Compound & Space group & Method & Result \\
\hline
tetragonal Mg5InAl2 & I4/mcm & r2SCAN meta-GGA & cell volume 698.9 Å³; number of atoms in the cell 32 \\
orthorhombic W2B3 & Cmcm & r2SCAN+rVV10 & cell volume (20 atoms) 186.7 Å³; volume per atom 9.335 Å³ \\
trigonal RuCoNiSi6 & P3m1 & DFT (PBEsol) & cell volume (Z = 1) 121.2 Å³ \\
orthorhombic ordered In0.5Ga0.5N & Pmn21 & r2SCAN meta-GGA & cell volume 106.7 Å³; number of atoms in the cell 8 \\
orthorhombic La2NiZn & Amm2 & r2SCAN+rVV10 & cell volume 200.1 Å³; number of formula units Z 2 \\
rhombohedral NaSc2BiO6 & R3 & optPBE-vdW & cell volume (hexagonal axes, 30 atoms) 395.8 Å³; volume per atom 13.19 Å³ \\
CeRh2B2C & I4/mmm & r2SCAN meta-GGA & cell volume (Z = 2) 150.2 Å³ \\
trigonal TiMoS2Te2 & P3m1 & vdW-DF-cx & cell volume (Z = 1) 132.7 Å³ \\
Sb2TeSe2 & C2/m & r2SCAN+D3(BJ) & cell volume (Z = 4) 581.4 Å³; volume per atom 29.07 Å³ \\
orthorhombic GeS2 & Ibam & r2SCAN+D3(BJ) & cell volume (Z = 4) 310.0 Å³; volume per atom 25.84 Å³ \\
monoclinic Li2AgCl3 & C2/m & DFT (PBE) & cell volume 456.9 Å³; number of formula units Z 4 \\
rhombohedral Ga3Al2N3P2 & R3m & HISS & cell volume (hexagonal axes, Z = 3) 423.4 Å³; volume per atom 14.11 Å³ \\
orthorhombic ScSbO3 & Pnma & r2SCAN meta-GGA & cell volume (20 atoms) 256.8 Å³ \\
PtMoO4 & C2/c & r2SCAN+U & cell volume 393.4 Å³; number of atoms in the cell 24; volume per atom 16.39 Å³ \\
tetragonal ScRh2Cu & P4/mmm & r2SCAN meta-GGA & cell volume (Z = 1) 57.44 Å³ \\
Mo2Ru3Ag3 & Amm2 & DFT (PBEsol) & cell volume (Z = 2) 239.5 Å³ \\